With PBEsol, we obtain for Ba2 Ru1 S6 Sr1 [R-3, no. 148] a volume of the conventional unit cell (hexagonal axes, 30 atoms) of 748.2 Å³. With HSEsol, we obtain for Mg5 S2 Te4 Zn1 [P3m1, no. 156] a volume of the conventional unit cell of 340.7 Å³ and a number of formula units Z of 1. With HSE06, we obtain for NaBC4N4 [Fd-3m] a volume of the conventional unit cell (Z = 8) of 1654 Å³. With PET-MAD-S 1.6 (machine-learned potential), we obtain for L10 PtPd a volume of the conventional unit cell (2 atoms) of 30.26 Å³.